When F12MgSb2 [P-1, No. 2] is calculated with r2SCAN+rVV10, the mean Bader basin volume (Mg) is 4.6 Å³, the mean Bader basin volume (Sb) is 8.2 Å³ and the mean Bader basin volume (F) is 14.1 Å³. We ran PBEsol on Al2S2Te [I41md, No. 109] and found that its lowest optical phonon at the zone centre (negative if imaginary) is 54.06 cm⁻¹, its mean electronic relative permittivity is 5.954, its mean lattice thermal conductivity at 300 K is 3.736 W/(m K), its lattice thermal conductivity across the c axis at 300 K is 3.645 W/(m K), its lattice thermal conductivity along the c axis at 300 K is 3.918 W/(m K) and its mean lattice thermal conductivity at 300 K with a single isotope of each element is 3.780 W/(m K). When Pt3S3Se2Te [P3m1, No. 156] is calculated with PET-MAD-S 1.6 (machine-learned potential) (remark: doubtful: it includes the strain energy of another functional's geometry), the formation energy is -0.43 eV per atom. We ran r2SCAN on Ca2Rh3Si [R-3m, No. 166] and found that its mean Bader charge (Ca) is 1.31 e, its mean Bader charge (Rh) is -0.91 e and its mean Bader charge (Si) is 0.12 e. We ran r2SCAN on C2CuZr4 [Cmcm, No. 63] and found that its volume is 16.1 Å³ per atom. When Si incorporated on the B sublattice in B6O13Zn4 [I-43m, No. 217] (at the allowed chemical potentials that minimize its formation energy) is calculated with r2SCAN with HSE06 band edges, the formation energy with Fermi level at valence band top (charge +1) is -2.63 eV and the formation energy with Fermi level at valence band top (charge -1) is 7.45 eV. When NbS [I41md] is calculated with r2SCAN, the bulk modulus is 190 GPa. When CoIrRh2 [I-4m2, No. 119] is calculated with r2SCAN, the states at the Fermi level per eV per atom of its element (Co 3d) is 0.83, the states at the Fermi level per eV per atom of its element (Rh 4d) is 0.61 and the states at the Fermi level per eV per atom of its element (Ir 5d) is 0.71.